crystal & symmetry & method & remark & magnetic moment [μB per formula unit] \\
\hline
rhombohedral PbPtSe$_{3}$ & R$\bar{3}$, #148 & r2SCAN+rVV10 & - & 0.00 \\
tetragonal AgNi$_{2}$AlO$_{4}$ & I$\bar{4}$2m, #121 & HSE03 & another spin order may be lower & 4.0 \\
CuAsTeO6 & P-31c & r2SCAN+U & - & 0.00 \\
orthorhombic Sr$_{3}$LaNi$_{2}$O$_{8}$ & Amm2, #38 & r2SCAN+U & - & 1.00 \\
trigonal Ba$_{3}$CaFe$_{2}$O$_{9}$ & P$\bar{3}$m1, #164 & PBEsol & not the ground state & 6.0 \\
trigonal LaPdAsO$_{6}$ & P312, #149 & r2SCAN+rVV10 & - & 0.00 \\
chalcopyrite InGaAs$_{2}$ & - & HSE06 & - & 0.00 \\
MgMnW3N5 & P3m1 & r²SCAN & - & 0.00 \\
trigonal Ti$_{3}$Nb$_{2}$Al & P$\bar{3}$m1, #164 & r²SCAN & the magnetic order is undecided & 0.00 \\
trigonal BaMg$_{2}$V$_{2}$O$_{8}$ & P$\bar{3}$, #147 & r2SCAN+U & - & 0.00 \\
rhombohedral Ti$_{8}$O$_{13}$ & R$\bar{3}$, #148 & r2SCAN+U & - & 0.00 \\
tetragonal CeBeN$_{2}$ & I$\bar{4}$2d, #122 & r²SCAN & - & 0.00 \\